Simulation summary

r2SCAN+rVV10 predicts that BeO(11-20) with a Mo5Si3(110) overlayer (remark: this method failed a lab check: work of separation) has an ideal work of separation of 1.29 J/m2.
r2SCAN+rVV10 predicts that Nb2O5(100) with a TiGe2(001) overlayer (remark: this method failed a lab check: work of separation) has an ideal work of separation of 1.32 J/m2.
r2SCAN+rVV10 gives MgB7(001) with an InGaN2(100) [wurtzite (11-20)] overlayer an ideal work of separation of 3.69 J/m2, a shortest distance across the interface of 1.47 Å and an interface dipole barrier of 0.23 eV.
r2SCAN+rVV10 gives TaB(010) with a Li(110) overlayer an ideal work of separation of 2.49 J/m2, a shortest distance across the interface of 2.33 Å and a contact potential difference of -1.13 eV.